DFT results

BaCu<sub>3</sub>Ga (Imma, No. 74) by DFT (r2SCAN) => mean atomic volume 20.2 A^3/atom
MnPd<sub>12</sub>Zr<sub>3</sub> (P4/mmm, No. 123) by DFT (r2SCAN) => closest Zr–Pd contact distance 2.75 Å, closest Mn–Pd contact distance 2.79 Å, d<sub>NN</sub>(Pd–Pd) 2.79 Å
Au<sub>3</sub>K<sub>7</sub>O<sub>2</sub> (I4/mmm, No. 139) by DFT (r2SCAN) => n(K 3p) per atom summed over filled states 6.0, centroid of the occupied K 3p PDOS (E<sub>VBM</sub> = 0) -13.92 eV, n(Au 5d) per atom summed over filled states 9.9, centroid of the occupied Au 5d PDOS (E<sub>VBM</sub> = 0) -3.22 eV, n(O 2p) per atom summed over filled states 5.4, centroid of the occupied O 2p PDOS (E<sub>VBM</sub> = 0) -0.44 eV
O<sub>8</sub>VW<sub>2</sub>Y (P2/c, No. 13) by r²SCAN+U => E<sub>hull</sub> 64 meV/atom, ρ 7.40 g/cm³